DFT results

Formula; Symmetry; Functional; Result
CaMn₄Sn₆; #121; DFT (r2SCAN); "Mn NQCC (absolute value) 40.8 MHz; highest nuclear quadrupole resonance frequency of manganese 10.9 MHz"
RbNaPaS3; P21/m; r2SCAN+rVV10; "Na NQCC (absolute value) 1.30 MHz; highest nuclear quadrupole resonance frequency of sodium 0.684 MHz"
LaTiNbO₆; #33; DFT (r2SCAN); "Ti NQCC (absolute value) 11.5 MHz; highest nuclear quadrupole resonance frequency of titanium 2.33 MHz; Vzz(Nb) -4.76 ×10²¹ V/m²; η of the EFG at Nb 0.87; Nb NQCC (absolute value) 36.8 MHz; highest nuclear quadrupole resonance frequency of niobium 5.74 MHz"
HfTi₂Mo; #71; DFT (r2SCAN); "Ti NQCC (absolute value) 15.0 MHz; highest nuclear quadrupole resonance frequency of titanium 3.14 MHz; Vzz(Mo) 6.65 ×10²¹ V/m²; η of the EFG at Mo 0.16; Mo NQCC (absolute value) 3.54 MHz; highest nuclear quadrupole resonance frequency of molybdenum 1.06 MHz"
La₂Pd₂Si; #71; DFT (r2SCAN); "Pd NQCC (absolute value) 337 MHz; highest nuclear quadrupole resonance frequency of palladium 101 MHz; Vzz(Si) -1.85 ×10²¹ V/m²; η of the EFG at Si 0.44"
La2Cr2Ge2N; C2/m; DFT (r2SCAN); "Cr NQCC (absolute value) 12.4 MHz; highest nuclear quadrupole resonance frequency of chromium 6.45 MHz; Vzz(Ge) 11.3 ×10²¹ V/m²; η of the EFG at Ge 0.19; Ge NQCC (absolute value) 53.5 MHz; highest nuclear quadrupole resonance frequency of germanium 8.90 MHz"
Sr₂InBi₄; #115; r2SCAN+rVV10; "In NQCC (absolute value) 26.9 MHz; highest nuclear quadrupole resonance frequency of indium 4.48 MHz"
HfNiPt6; P4/mmm; DFT (r2SCAN); "Ni NQCC (absolute value) 37.3 MHz; highest nuclear quadrupole resonance frequency of nickel 18.7 MHz"